* SnGa5Sr2 (No. 63): r2SCAN real part ε_1 of the complex permittivity for 633 nm light 3.1, ε_2 at 633 nm 26
* PtNiCa4 (No. 15): r2SCAN resistivity × MFP, worst axis 39.5 ×10⁻¹⁶ Ω m², spin polarization of the current -5 %